AgSbTe3 (C2/m)
functional: r²SCAN+rVV10
magnetic moment per formula unit: 0.00 μB

orthorhombic germanium monoselenide
functional: rev-vdW-DF2
net moment per formula unit: 0.00 μB

TlAg7Ga8O16 (C2/m)
functional: r²SCANh
magnetic moment per formula unit: 0.00 μB

LiMgFeF6 (Cmmm)
functional: r²SCAN+U
net moment: 0.00 μB/formula unit